crystal & symmetry & method & result \\
\hline
CuCoGaF6 & P-31c & r²SCAN+U shifted to the HSE06 gap & real part of the refractive index at 589 nm with the electric field perpendicular to c 1.66; refractive index n$_c$ at 589 nm 1.64 \\
Rh$_5$CsS$_8$ & C2/m, No. 12 & r²SCAN shifted to the HSE06 gap & refractive index at 589 nm at 22° to the c axis 4.16; refractive index at 589 nm for light polarized at 37° to a 4.63; n (E ∥ b, λ = 589 nm) 5.83 \\
PuAgCsSe$_3$ & Cmcm, No. 63 & r²SCAN+rVV10 shifted to the HSE06 gap & refractive index at 589 nm for light polarized along a 2.63; n (E ∥ b, λ = 589 nm) 2.50; refractive index n$_c$ at 589 nm 1.90 \\
GdNaBr$_4$ & P$\bar{1}$, No. 2 & r²SCAN+rVV10 shifted to the HSE06 gap & index of refraction at 29° to the b-axis for a wavelength of 589 nm 1.87; refractive index at 589 nm for light polarized at 48° to a 1.90; refractive index at 589 nm at 30° to the c axis 1.91 \\
C$_{10}$H$_{12}$F$_6$FeN$_4$O$_6$S$_2$ & P$\bar{1}$, No. 2 & r²SCAN+rVV10 shifted to the HSE06 gap & refractive index at 589 nm at 35° to the c axis 1.47; index of refraction at 41° to the b-axis for a wavelength of 589 nm 1.55; refractive index at 589 nm for light polarized at 50° to a 1.57 \\
C$_{46}$H$_{26}$Cl$_6$ & P$\bar{1}$, No. 2 & r²SCAN+rVV10 shifted to the HSE06 gap & refractive index at 589 nm at 16° to the c axis 1.43; index of refraction at 21° to the b-axis for a wavelength of 589 nm 2.49; refractive index at 589 nm for light polarized at 39° to a 2.38 \\
CoCuS$_2$ & P2$_1$/m, No. 11 & r²SCAN shifted to the HSE06 gap & n (E ∥ b, λ = 589 nm) 4.33; refractive index at 589 nm at 10° to the c axis 4.47; refractive index (589 nm, nearly ⊥ bc plane) 4.84 \\
Cs3Ce2BiTe6 & C2/m & r²SCAN+rVV10 shifted to the HSE06 gap & refractive index n for 589 nm light polarised normal to (001) 2.39; index of refraction at 39° to the b-axis for a wavelength of 589 nm 2.55; refractive index at 589 nm for light polarized at 39° to a 2.55 \\
CdKICl$_2$ & Cmcm, No. 63 & r²SCAN+rVV10 shifted to the HSE06 gap & refractive index at 589 nm for light polarized along a 1.99; n (E ∥ b, λ = 589 nm) 1.91; refractive index n$_c$ at 589 nm 1.99 \\
CoBa$_2$TeO$_6$ & C2/m, No. 12 & r²SCAN+U shifted to the HSE06 gap & refractive index at 589 nm for light polarized along a 2.02; n (E ∥ b, λ = 589 nm) 2.02; refractive index n$_c$ at 589 nm 2.03 \\
MnBiCa$_2$O$_6$ & P2$_1$/m, No. 11 & r²SCAN+U shifted to the HSE06 gap & refractive index at 589 nm for light polarized at 25° to a 2.39; n (E ∥ b, λ = 589 nm) 2.60; refractive index at 589 nm at 21° to the c axis 3.04 \\
MoTaMnO$_6$ & P4$_2$nm, No. 102 & r²SCAN+U shifted to the HSE06 gap & real part of the refractive index at 589 nm with the electric field perpendicular to c 3.55; refractive index n$_c$ at 589 nm 2.55 \\